DFT results

* rhombohedral Ba2Ni5Zn12 (space group R-3m, No. 166): r2SCAN meta-GGA average Bader volume per Ba atom 24.6 Å^3, average Bader volume per Ni atom 13.6 Å^3, average Bader volume per Zn atom 15.6 Å^3
* C36 TaCo2 (space group P63/mmc): r2SCAN meta-GGA average Bader volume per Ta atom 14.6 Å^3, average Bader volume per Co atom 12.0 Å^3
* triclinic Cd2B2O5 (cadmium pyroborate) (space group P-1, No. 2): r2SCAN meta-GGA average Bader volume per Cd atom 14.7 Å^3, average Bader volume per B atom 1.6 Å^3, average Bader volume per O atom 14.6 Å^3
* hexagonal Ba3Ga2 (space group P6_3/m, No. 176): r2SCAN meta-GGA average Bader volume per Ba atom 36.0 Å^3, average Bader volume per Ga atom 45.2 Å^3
* Cs2USBr5 (space group I4mm): r2SCAN+U average Bader volume per Cs atom 40.0 Å^3, average Bader volume per U atom 18.8 Å^3, average Bader volume per S atom 38.3 Å^3, average Bader volume per Br atom 40.2 Å^3
* orthorhombic Cr2RhIr (space group Cmmm, No. 65): r2SCAN meta-GGA average Bader volume per Cr atom 9.9 Å^3, average Bader volume per Rh atom 16.3 Å^3, average Bader volume per Ir atom 18.3 Å^3
* tetragonal La2PdGa10 (space group I4/mmm, No. 139): r2SCAN meta-GGA average Bader volume per La atom 23.2 Å^3, average Bader volume per Pd atom 19.8 Å^3, average Bader volume per Ga atom 18.8 Å^3
* tetragonal Y4Ag3Au (space group P4/mmm, No. 123): r2SCAN meta-GGA average Bader volume per Y atom 16.8 Å^3, average Bader volume per Ag atom 30.1 Å^3, average Bader volume per Au atom 31.4 Å^3
* triclinic Sr2AgCuF8 (space group P-1, No. 2): r2SCAN+U average Bader volume per Ag atom 16.5 Å^3, average Bader volume per Sr atom 16.4 Å^3, average Bader volume per Cu atom 11.3 Å^3, average Bader volume per F atom 14.9 Å^3
* YPdSn (space group P-62m): r2SCAN meta-GGA average Bader volume per Y atom 16.2 Å^3, average Bader volume per Pd atom 23.2 Å^3, average Bader volume per Sn atom 26.6 Å^3
* cubic CuInBi (space group F-43m, No. 216): r2SCAN meta-GGA average Bader volume per Cu atom 16.3 Å^3, average Bader volume per In atom 24.0 Å^3, average Bader volume per Bi atom 30.7 Å^3
* monoclinic PdCuAg4 (space group C2/m, No. 12): r2SCAN meta-GGA average Bader volume per Pd atom 17.1 Å^3, average Bader volume per Cu atom 13.1 Å^3, average Bader volume per Ag atom 16.3 Å^3
* rhombohedral SrGa2As2O7 (space group R32, No. 155): r2SCAN meta-GGA average Bader volume per Sr atom 18.4 Å^3, average Bader volume per Ga atom 8.9 Å^3, average Bader volume per As atom 19.9 Å^3, average Bader volume per O atom 16.9 Å^3
* triclinic CoSeO4·5H2O (space group P-1, No. 2): r2SCAN+U+rVV10 average Bader volume per Co atom 9.2 Å^3, average Bader volume per H atom 1.7 Å^3, average Bader volume per Se atom 8.5 Å^3, average Bader volume per O atom 16.6 Å^3
* YAg2Zn5 (space group Immm): r2SCAN meta-GGA average Bader volume per Y atom 16.8 Å^3, average Bader volume per Ag atom 21.7 Å^3, average Bader volume per Zn atom 16.2 Å^3
* rhombohedral Na4ThNp3S8 (space group R-3m, No. 166): r2SCAN meta-GGA average Bader volume per Na atom 9.4 Å^3, average Bader volume per Th atom 21.4 Å^3, average Bader volume per Np atom 21.4 Å^3, average Bader volume per S atom 32.6 Å^3
* monoclinic Sr6CoRu2O12 (space group C2/m, No. 12): r2SCAN+U average Bader volume per Sr atom 16.5 Å^3, average Bader volume per Co atom 8.1 Å^3, average Bader volume per Ru atom 9.5 Å^3, average Bader volume per O atom 13.6 Å^3
* hexagonal Y3Sc3NiTe2 (space group P-62m, No. 189): r2SCAN meta-GGA average Bader volume per Y atom 19.3 Å^3, average Bader volume per Sc atom 16.7 Å^3, average Bader volume per Ni atom 33.8 Å^3, average Bader volume per Te atom 38.4 Å^3
* orthorhombic Y2Co2NiB6 (space group Cmmm, No. 65): r2SCAN meta-GGA average Bader volume per Y atom 12.6 Å^3, average Bader volume per Co atom 11.2 Å^3, average Bader volume per Ni atom 11.7 Å^3, average Bader volume per B atom 9.1 Å^3
* monoclinic Cs6Br2Cl3F (space group C2/m, No. 12): r2SCAN+rVV10 average Bader volume per Cs atom 39.8 Å^3, average Bader volume per Br atom 45.5 Å^3, average Bader volume per Cl atom 39.8 Å^3, average Bader volume per F atom 22.7 Å^3
* tetragonal Rb2PtCl4 (rubidium tetrachloroplatinate) (space group P4/mmm, No. 123): r2SCAN+rVV10 average Bader volume per Rb atom 26.7 Å^3, average Bader volume per Pt atom 25.0 Å^3, average Bader volume per Cl atom 30.6 Å^3
* tetragonal La5Zn2Ga (space group I4/mcm, No. 140): r2SCAN meta-GGA average Bader volume per La atom 29.2 Å^3, average Bader volume per Zn atom 28.3 Å^3, average Bader volume per Ga atom 35.1 Å^3
* FePt2Be (space group P4/mmm): r2SCAN meta-GGA average Bader volume per Fe atom 10.2 Å^3, average Bader volume per Pt atom 19.2 Å^3, average Bader volume per Be atom 1.9 Å^3
* tetragonal Pt12GaSn3 (space group P4/mmm, No. 123): r2SCAN meta-GGA average Bader volume per Pt atom 17.0 Å^3, average Bader volume per Ga atom 10.4 Å^3, average Bader volume per Sn atom 13.4 Å^3